First-principles data

monoclinic CoNiPd (C2/m, monoclinic) was studied in r²SCAN, where its formation energy equals 0.0 eV per atom.

Ir3Se4 (R-3m) was studied in rev-vdW-DF2, where its formation energy equals 0.0 eV per atom.

Within r2SCAN+rVV10, Ag (110) [Fm-3m]/LaGaO3 (100) [Pnma] (remark: this method failed a lab check: work of separation) is found to have a work of separation of 0.976 J/m².

Within r²SCAN, CaSi on Si(001), with segregated As is found to have an interface energy of 0.40 J/m².

NiP (P63/mmc) was studied in r2SCAN+rVV10, where its net magnetic moment equals 0.0 μB per atom.

Within DFT-LDA, tetragonal Zr4Ta3TiGe4 (I-42m, tetragonal) is found to have a density of states within about 0.4 eV of the Fermi level of 0.530 states/eV per atom.

rhombohedral InSbTe3 (R-3m, rhombohedral) was studied in r2SCAN+rVV10, where its formation energy equals -0.3 eV per atom.

Within r²SCAN, orthorhombic BaCaPdSi3 (Fmmm, orthorhombic) is found to have a unscreened plasma energy of free electrons of 3.05 eV, a least unscreened plasma energy over polarisations of 1.71 eV, a lowest plasmon of 12.26 eV, a sunlight absorbed by an opaque piece of 56 %, a daylight through a 10 nm film of 45 % and a width of hyperbolic range of 0.00 eV.

Electron transport in rhombohedral ZnC2S2O6F6 (R-3, rhombohedral) was studied in r2SCAN+SOC, where its Seebeck coefficient at 900 K (doping 1e+18 per cm³) equals -694 μV/K, its Seebeck coefficient at 900 K (doping 1e+19 per cm³) equals -496 μV/K, its Seebeck coefficient at 900 K (doping 1e+20 per cm³) equals -299 μV/K and its Seebeck coefficient at 900 K (doping 1e+21 per cm³) equals -110 μV/K.

Within r²SCAN, AgRuO4 (I41/a) is found to have a net magnetic moment of 0.0 μB per atom.

monoclinic CaZn3O4 (Cm, monoclinic) was studied in r²SCAN, where its electron Frohlich coupling equals 1.03, its electron polaron binding equals 69 meV, its electron polaron mass equals 0.31 m_e, its hole Frohlich coupling equals 3.53, its hole polaron binding equals 245 meV and its mean longitudinal polar phonon equals 66 meV.

Ca4Ag2AuBi (R-3m) was studied in GGA-PBEsol (remark: doubtful: the cell and its end members may not have kept one structure), where its energy of mixing from Ca4Ag3Bi and Ca4Au3Bi in the R-3m structure equals -5.816 meV/atom.

Ti3SeCl7 (P3) was studied in r2SCAN+U+rVV10, where its other spins edge below the valence band top equals 1.24 eV and its other spins edge above the conduction band bottom equals 0.36 eV.

The (100) facet of orthorhombic PdAl3 (Pnma, orthorhombic) (d_slab = 6.7 Å) was studied in DFT-LDA, where its density of states within about 0.2 eV of the Fermi level equals 0.197 states/eV per atom.

R-3m NaHF2(01-12) on P2/c InTaO4(010) was studied in r2SCAN+rVV10 with HSE06 band edges, where its valence offset (film less substrate) equals -2.74 eV and its conduction offset (film less substrate) equals 1.31 eV.

Ta6Mo5Si (Immm) was studied in r²SCAN, where its permittivity at 633 nm (ε1) equals 1.1 and its permittivity at 633 nm (ε2) equals 30.

Within r2SCAN+rVV10 with HSE06 band edges, the BN (100) [F-43m]/BaZrO3 (100) [Pm-3m] heterojunction is found to have a valence offset (film less substrate) of 1.57 eV and a conduction offset (film less substrate) of 2.68 eV.

Within r2SCAN+U+rVV10, orthorhombic Cu2CoTeO6 (Ibca, orthorhombic) is found to have a density of 6.25 g/cm³ and an energy above competing phases of 0 meV/atom.

Within r2SCAN+rVV10, ZrNi3 (0001) [P6_3/mmc]/Mo2C (010) [Pbcn] is found to have a work of separation of 4.38 J/m², a shortest distance across of 1.95 Å and a contact potential of 0.51 eV.

tetragonal Li10Mg4O9 (P4_2/nmc, tetragonal) was studied in r²SCAN, where its electron mass (in the ab plane) equals 0.63 m_e and its electron mass (along c) equals 0.53 m_e.

rhombohedral Pb3Ta4O13 (R3m, rhombohedral) was studied in r²SCAN, where its net magnetic moment equals 0.0 μB per atom.

half-Heusler TiCoAs (at a temperature of 600 K) was studied in r²SCAN, where its lattice thermal conductivity equals 16 W/(m K), its isotopically pure lattice thermal conductivity equals 17 W/(m K), its lattice thermal conductivity in 100 nm grains equals 12 W/(m K), its lattice thermal diffusivity equals 5.9 mm²/s, its isochoric heat capacity equals 2.80 MJ/(m³ K) and its heat capacity weighted anharmonic linewidth percent of frequency equals 0.58.

tetragonal Y2IrInC (P4/mmm, tetragonal) was studied in r²SCAN, where its elastic constant (C11) equals 177 GPa, its elastic constant (C12) equals 30.4 GPa, its elastic constant (C13) equals 80.3 GPa, its elastic constant (C33) equals 365 GPa, its elastic constant (C44) equals 48.2 GPa and its elastic constant (C66) equals 18.6 GPa.

Within r²SCAN, Na3PtO4 (P2/c) (remark: the magnetic order is undecided) is found to have a largest atomic moment of 0.32 μB, a magnetisation of 0.13 T and a lead of parallel spins over the best other order of -3 meV per magnetic atom.